Calculated properties

ordered Si₀.₅Ge₀.₅ (space group R-3m); SevenNet-0 (machine-learned potential); unit cell volume (hexagonal axes, 12 atoms): 262.4 Å³